Computed values

Within HSE06+D3(BJ), Ag<sub>2</sub>RhBr<sub>6</sub> [P-31m] is found to have a density of states within about 0.2 eV of the Fermi level of 0.880 states/eV per atom.

Within r2SCAN+rVV10, RuPdGe<sub>2</sub>Si<sub>2</sub> [R-3m] is found to have a density of states within about 0.2 eV of the Fermi level of 0.384 states/eV per atom.

Within HSE06 hybrid DFT, CaAg3B [P-6m2] (on the lattice of CaPt3B) is found to have a density of states within about 0.2 eV of the Fermi level of 0.272 states/eV per atom.

YPdSn [P-62m] (cell parameters taken from LaPdSn) was studied in PBEsol+U+SOC, where its density of states within about 0.2 eV of the Fermi level equals 0.434 states/eV per atom.